DFT results

r²SCAN predicts that CoAl2Si (Pna2_1, orthorhombic) has a net magnetic moment of 0.00 μB per formula unit.
r²SCAN predicts that BaMnAsBi (I4/mmm) has a net magnetic moment of 0.00 μB per formula unit.
r²SCAN+rVV10 predicts that Y3N2F2 (R-3m, rhombohedral) has a net magnetic moment of 0.00 μB per formula unit.
r²SCAN gives Ca3VCAs2 (P-6m2, hexagonal) (remark: another spin order may be lower) a net magnetic moment of 2.37 μB per formula unit.
r²SCAN gives Sr2Fe4GeAs3 (Pmn2_1, orthorhombic) a net magnetic moment of 0.76 μB per formula unit.
r²SCAN predicts that Mo8P5 (Pm, monoclinic) has a net magnetic moment of 0.00 μB per formula unit.
r²SCAN gives Sr3B2N4 (Fd-3m) a net magnetic moment of 0.00 μB per formula unit.
GGA-PBE predicts that Mn2AlB2 MAB phase (Cmmm) (remark: other calculations of this phase find no net moment) has a net magnetic moment of 0.76 μB per formula unit.